Simulation summary

Task: estimate the r²SCAN+rVV10 result for Sn2InTe3 [No. 71].
Answer: ε2 at 0.5 eV excluding the intraband (Drude) term 34, ε2 at 0.75 eV excluding the intraband (Drude) term 52, ε2 at 1 eV excluding the intraband (Drude) term 15, ε2 at 1.25 eV excluding the intraband (Drude) term 20, ε2 at 1.5 eV excluding the intraband (Drude) term 39 and ε2 at 2 eV excluding the intraband (Drude) term 43

Task: estimate the HSE06 result for the H_i defect in Mg3Rb4H10 [No. 64].
Answer: transition level ε(+/-) measured from the VBM 2.71 eV and transition level ε(+/-) measured down from the CBM 1.75 eV